{"formula": "HgCd2", "sg": "I4/mmm", "xc": "r2SCAN", "intermediate-to-maximum principal plasma frequency ratio": 1, "solar absorptivity of a planar surface [%]": 19, "T_vis (daylight, 10 nm thick film) [%]": 15, "Q_LSP (−ε′/ε″) at 350 nm": 3.17, "optical reflectivity at a wavelength of 350 nm [%]": 84, "reflectivity difference ΔR between polarisations at λ = 350 nm [points]": 7}
{"formula": "CuAlOTe", "sg": "P4/nmm", "xc": "r2SCAN", "intermediate-to-maximum principal plasma frequency ratio": 1, "solar absorptivity of a planar surface [%]": 47, "T_vis (daylight, 10 nm thick film) [%]": 49, "Q_LSP (−ε′/ε″) at 633 nm": 0.00, "optical reflectivity at a wavelength of 633 nm [%]": 30, "reflectivity difference ΔR between polarisations at λ = 633 nm [points]": 6}